DFT results

* NiCo6Al [P4/mmm, No. 123]: HSE06 cell volume 94.10 Å³, number of atoms in the cell 8, volume per atom 11.76 Å³
* phosphorus pentachloride [P2_1/c, No. 14]: optB88-vdW volume of the unit cell (24 atoms) 653.0 Å³
* Sr2Ag6Al3 [R-3c]: r²SCAN cell volume V (hexagonal axes) 1398 Å³, number of formula units Z 6
* PrCuSn2 [Cmcm, No. 63]: r²SCAN unit-cell volume (Z = 4) 382.1 Å³
* LiBiSe3 [R-3c, No. 167]: PBEsol unit-cell volume (hexagonal axes) 722.0 Å³, number of formula units Z 6
* La2AuZnAg2 [Cm, No. 8]: PBEsol cell volume V 549.7 Å³, number of atoms in the cell 24
* In2GaAsP2 [Cm, No. 8]: PET-OMat-S (machine-learned potential) unit cell volume (Z = 2) 283.0 Å³
* Hg2BeTe3 [Imm2, No. 44]: PBE unit cell volume 377.3 Å³, number of atoms in the cell 12, volume per atom 31.44 Å³
* AgZn2F6 [P21/c]: r²SCAN unit cell volume 225.4 Å³, number of formula units Z 2, volume per atom 12.52 Å³
* Sc2PdIn [F-43m, No. 216]: r²SCAN unit cell volume 309.9 Å³, number of formula units Z 4
* RbAs4O6I [P6/mmm, No. 191]: r2SCAN+rVV10 unit cell volume 222.6 Å³, number of formula units Z 1
* Li4CuNCl2 [Immm]: PET-MAD-S 1.6 (machine-learned potential) unit cell volume 252.2 Å³, number of formula units Z 2, volume per atom 15.76 Å³